crystal; space group; functional; Ag 4d PDOS per atom integrated over occupied states; band center ε_4d − E_VBM of occupied Ag states [eV]; C 2p PDOS per atom integrated over occupied states; band center ε_2p − E_VBM of occupied C states [eV]; O 2p PDOS per atom integrated over occupied states; band center ε_2p − E_VBM of occupied O states [eV]
C6H6AgN3O4; P21/c; r²SCAN+rVV10; 9.8; -1.65; 2.3; -6.13; 4.7; -3.92